| Formula | Symmetry | Method | Result |
|---|---|---|---|
| WPb2 | P6222 | GGA-PBE | unit cell volume (Z = 3) 205.1 Å³ |
| orthorhombic Ni2TiTe2 | Pmma, #51 | r2SCAN meta-GGA | unit cell volume (Z = 2) 205.2 Å³; volume per atom 20.52 Å³ |
| trigonal NbRu3Al2 | P-3m1, #164 | PET-OMAD-S (machine-learned potential) | unit cell volume 83.62 Å³; number of atoms in the cell 6 |
| orthorhombic BaPdAl2O5 | Cmcm, #63 | HSE06 hybrid DFT | unit cell volume (Z = 4) 515.5 Å³ |